Computed values

formula; space group; system; theory; remark; result
LiSrBi; Pnma; electrons in the conduction band; r²SCAN + spin-orbit coupling; The undoped crystal's own electrons and holes change the coefficient by 10 μV/K or more up to 10¹⁸ per cm³ at 600 K and up to 10¹⁹ at 900 K, and the second set's often at heavier doping and lower temperature too. Those values hang on the gap, and on giving electrons and holes the same relaxation time. r2SCAN usually makes a gap too narrow; "S (600 K, doping 1e+18 cm⁻³) -382 μV/K; S (600 K, doping 1e+19 cm⁻³) -398 μV/K; S (600 K, doping 1e+20 cm⁻³) -217 μV/K; S (600 K, doping 1e+21 cm⁻³) -77 μV/K"
TiTa3C4; Pm-3m; -; GGA-PBEsol; -; net magnetization 0.00 μB/atom
Na3Rh2VS6; C2/m; -; r²SCAN; -; net magnetization 0.17 μB/atom
HfZn2Sb; I-4m2; -; GGA-PBEsol; without LO-TO splitting; highest-frequency Γ mode without LO–TO splitting 179 cm⁻¹
Y3NiIn3Ga2; P-62m; -; r²SCAN; -; "shortest In–Ga distance 2.78 Å; shortest Ni–In distance 2.78 Å; shortest Y–Ni distance 2.92 Å"
cubic GaSb (110)/rhombohedral RbLaSe2 (10-14) heterostructure; -; -; r²SCAN+rVV10 with HSE06 band edges; -; "valence band offset of GaSb with respect to RbLaSe2 1.41 eV; conduction band offset of GaSb with respect to RbLaSe2 -0.85 eV"
NiRuAl3; Cmmm; -; OFR2; -; calculated electronic band gap 0.00 eV
Hf2NbSe2Te4; P3m1; -; LDA; -; density of states within about 0.2 eV of the Fermi energy 0.404 states/eV per atom